According to DFT (r2SCAN), Ca4Ag2Zn (R-3m) has a formation energy of -0.20 eV per atom. At the DFT (r2SCAN) level, HoCo2CuB2 (Cmmm) shows a formation energy of -0.30 eV per atom.